DFT results

PET-OMAD-S (machine-learned potential) run on Ga4S4TeSe [No. 44] finished: volume of the conventional unit cell = 496.4 Å³, number of atoms in the cell = 20, volume per atom = 24.82 Å³